YZrPSe in R3m by r²SCAN -> reflection dip wavelength λ_dip 440 nm, dip reflectance 26 %
Ta₂FeAl₃ in P6₃/mmc by r²SCAN + SOC -> magnetic anisotropy ΔE -1.3 meV per magnetic atom